1. In2AlSb3 [Cmmm]: r2SCAN energy relative to the I4/mmm order 2.994 meV/atom